* GeIrS (P21/c): r2SCAN shifted to the HSE06 gap refractive index at long wavelengths 3.68, electronic permittivity 13.5, refractive index at 589 nm 4.43, birefringence at long wavelengths 0.215, birefringence at 589 nm 0.440, onset of direct absorption at 1 per μm 1.80 eV
* Ag2BeSnS4 (I-4), Sn_Be: r2SCAN with HSE06 band edges (remark: further charges may be stable) zero phonon line (hole capture at charge 0) 1.15 eV, relaxation energy (hole capture at charge 0) 0.44 eV, mean phonon energy (hole capture at charge 0) 23 meV, classical barrier to nonradiative capture (hole capture at charge 0) 0.29 eV, emission peak if radiative (hole capture at charge 0) 0.71 eV, emission width at 300 K (hole capture at charge 0) 0.37 eV
* BeCd2SSe2 (Imm2): PET-OMAD-S (machine-learned potential) volume 23 Å³ per atom
* AgCd2InSe4 (I-42m), Se vacancy, in the growth that favours it most: r2SCAN+rVV10 with HSE06 band edges (remark: further charges may be stable) formation energy with Fermi level in mid gap 2.06 eV
* Nb4InC2S (P-6m2): DFT (r2SCAN) interband ε2 (0.5 eV) 65, interband ε2 (0.75 eV) 67, interband ε2 (1 eV) 42, interband ε2 (1.25 eV) 30, interband ε2 (1.5 eV) 23, interband ε2 (2 eV) 16
* Y4Ga3Al (Pmm2): DFT (r2SCAN) elastic constant (C44) 44.3 GPa, elastic constant (C55) 45.6 GPa, elastic constant (C66) 73.6 GPa
* NbCrN (P4/nmm), +1% uniaxial strain along [001]: DFT-PBEsol (remark: without LO-TO splitting) top optical phonon 578 cm⁻¹
* GaSeCl (P21/m), on the lattice of GaSCl: HSE06+D3 lowest optical phonon at the zone centre (negative if imaginary) 56.46 cm⁻¹
* KRuO3 (Pm-3m): DFT (r2SCAN) energy of formation -1.3 eV per atom
* AlAs, W migration by the interstitial mechanism, zinc-blende, charge 0: RPA+ on r2SCAN's orbitals (remark: At the highest saddle the closed shell isn't the lowest electronic state; If the spin changes on the way, to 2 unpaired electrons, the barrier in r2SCAN could be as low as 2.65 eV; r2SCAN's gap at that k-point is only 0.43 eV in one structure, and the RPA is unsure at small gaps) migration barrier (in all three dimensions) 2.95 eV
* Sc3Si (Pm-3m): DFT (r2SCAN) volume 20 Å³ per atom
* LaNiRh2 (R-3m): DFT (r2SCAN) resistivity times mean free path along worst axis 20.9 ×10⁻¹⁶ Ω m²
* ScIn2AlN4 (P3m1), In_i^×, 32-atom supercell, referenced to the pure elements: hybrid DFT (HSE06) (remark: doubtful: it includes the strain energy of another functional's geometry) defect formation energy 7.1 eV
* Au2F5 (P-1): DFT (r2SCAN) calculated band gap 0.5 eV
* Ag7TaS6 (Pc), Fe_Ta: hybrid DFT (HSE06) transition level above valence band (0/-1) 0.25 eV, transition level below conduction band (0/-1) 1.44 eV, transition level above valence band (-1/-2) 0.72 eV, transition level below conduction band (-1/-2) 0.97 eV
* LaNiCuAl5 (Imm2): DFT (r2SCAN) colour CIELAB (L*) 82, colour CIELAB (a*) -1, colour CIELAB (b*) 2, colour CIELAB (C*) 2
* HgCd(SeCN)4 (I-4): DFT (r2SCAN) field gradient Vzz (Cd) 2.24 ×10²¹ V/m², field gradient's asymmetry (Cd) 0.00, field gradient's asymmetry (C) 0.02, field gradient Vzz (N) -3.49 ×10²¹ V/m², field gradient's asymmetry (N) 0.48
* BaCaSn3 (Cmce): DFT (r2SCAN) plasma frequency 0.54 eV, rms Fermi velocity 1.92 ×10⁵ m/s, resistivity times mean free path 360 ×10⁻¹⁶ Ω m², lowest plasma frequency 0.34 eV, highest plasma frequency 0.71 eV, resistivity times mean free path along best axis 223 ×10⁻¹⁶ Ω m²
* K8Sb2Se (Immm): r2SCAN+rVV10 energy above hull 16 meV/atom, cohesive energy 2.16 eV/atom, density 2.55 g/cm³, formation energy with spin-orbit coupling -0.737 eV/atom
* AlAsO4 (P3121), p-type transport: HSE06+SOC (remark: The holes are so heavy that they may hop rather than move in bands, which the calculation assumes) Seebeck coefficient at 300 K (doping 1e+18 per cm³) 786 μV/K, Seebeck coefficient at 300 K (doping 1e+19 per cm³) 588 μV/K, Seebeck coefficient at 300 K (doping 1e+20 per cm³) 390 μV/K, Seebeck coefficient at 300 K (doping 1e+21 per cm³) 193 μV/K
* ScZrIn (P63/mmc): DFT (r2SCAN) interband ε2 (0.5 eV) 37, interband ε2 (0.75 eV) 43, interband ε2 (1 eV) 42, interband ε2 (1.25 eV) 25, interband ε2 (1.5 eV) 23, interband ε2 (2 eV) 16
* Y4Sn3 (I-43d): hybrid DFT (HSE06) calculated band gap with spin-orbit coupling 0.00 eV
* Cs2Ag2PaTe4 (C2/m): r2SCAN+rVV10 energy of formation -1.0 eV per atom
* In2PSb (C2/m): optB86b-vdW volume 25 Å³ per atom
* CaPd2Au3 (P6/mmm): DFT (r2SCAN) volume 20 Å³ per atom
* SrYAuSTe2 (Cmcm): DFT-PBEsol lowest optical phonon at the zone centre (negative if imaginary) 25.79 cm⁻¹
* ZrSb (P63/mmc): r2SCAN+rVV10 reflectance (450 nm) 43 %, reflectance (550 nm) 42 %, reflectance (633 nm) 45 %, reflectance (650 nm) 47 %
* NiSbTe (P3m1): BEEF-vdW (remark: without LO-TO splitting) top optical phonon 209 cm⁻¹
* KUTaS6 (P312): r2SCAN+rVV10 shifted to the HSE06 gap refractive index at long wavelengths 2.71, electronic permittivity 7.32, refractive index at 589 nm 3.40, birefringence at long wavelengths 0.399, birefringence at 589 nm 1.140, onset of direct absorption at 1 per μm 1.87 eV
* Nb2SeF14 (P21/c): hybrid DFT (HSE06) calculated least direct gap 6.97 eV
* Fr3Rb(TeO3)2 (P-3m1): r2SCAN+rVV10 volume 26 Å³ per atom
* Ba2Pt2Zn (Fdd2): DFT (r2SCAN) interband ε2 (0.5 eV) 57, interband ε2 (0.75 eV) 39, interband ε2 (1 eV) 31, interband ε2 (1.25 eV) 24, interband ε2 (1.5 eV) 16, interband ε2 (2 eV) 11